Calculated properties

- YAu (space group Pnma): DFT (PBE) cell volume 193.4 Å³, number of formula units Z 4
- Sn2SrCaZr4O12 (space group I4/mmm): DFT-LDA cell volume V 553.2 Å³, number of formula units Z 2